Calculated properties

crystal & symmetry & system & theory & remark & result \\
\hline
rhombohedral LiCu2FeAl2O6 & #166 & - & r2SCAN+U & - & spin-spiral energy gain over the lowest collinear state 1.2 meV per magnetic atom; twist rate of the spin spiral 272 ° per nm; pitch length of the magnetic spiral 13 Å; canting angle from collinear alignment of the spin spiral's closest spins that rotate relative to each other 78 ° \\
orthorhombic RbMgScO3 & #63 & - & DFT (r2SCAN) & - & convex hull distance ΔE_hull 33 meV per atom; E_coh per atom 5.42 eV per atom; crystal density 3.99 g/cm^3 \\
Co4ZnSi3 & R3 & - & DFT (r2SCAN) & - & formation energy -0.34 eV per atom \\
tetragonal NiPd2Pt & #123 & - & DFT (r2SCAN) & - & electronic DOS at the Fermi energy 1.32 per eV per atom \\
rhombohedral Mg2GaCr3S8 & #166 & for T = 600 K & DFT (r2SCAN) & - & lattice thermal conductivity along the a axis within a single 100 nm grain 3.2 W m-1 K-1; lattice thermal conductivity κL of an individual 100 nm crystallite along the b axis 3.2 W m-1 K-1; intragranular κ_lat along the c axis (grain size 100 nm) 3.0 W m-1 K-1 \\
Ruddlesden-Popper Sr2HfO4 & - & - & PBE0 & - & calculated smallest valence-to-conduction band separation at the same k-point 6.20 eV; crystal density 6.51 g/cm^3; formation energy ΔEcp relative to the most competing phases 25 meV per atom \\
C26H34Cl2N6O4 & P-1 & - & r2SCAN+rVV10 & - & convex hull distance ΔE_hull 140 meV per atom; E_coh per atom 4.75 eV per atom; crystal density 1.43 g/cm^3 \\
hexagonal W3MoTe2Se6 & #187 & - & r2SCAN and r2SCAN+rVV10 & signs depend on the cell's orientation & linear electrooptic coefficient r22 (ionic term) -0.01 pm/V \\
Ni4AlGe3 & Cm & - & DFT (r2SCAN) & - & volume-normalised absorption cross-section of a small spherical particle in water over 400–700 nm 18 μm²/μm³; volume-normalised absorption cross-section of a small spherical particle in water over 700–1350 nm 6.1 μm²/μm³ \\
cubic IrBiSe & #198 & lead incorporated on the bismuth sublattice, 1 of 8 replaced & DFT (r2SCAN) & - & cell parameter a 6.343 Å; average bond length at the dopant site (4 nearest neighbors) 2.743 Å; ΔV_atom/V_atom -0.072 % \\
tetragonal K2Li2SeTe & #99 & uniaxial [110] strain of +2.4% & hybrid DFT (HSE06) & - & calculated electronic band gap 3.21 eV \\
CsYLuBr7 & Amm2 & - & DFT (LDA) & doubtful: it includes the strain energy of another functional's geometry & ΔE_mix vs. Cmmm CsY2Br7 and Cmmm CsLu2Br7 1.126 meV per atom \\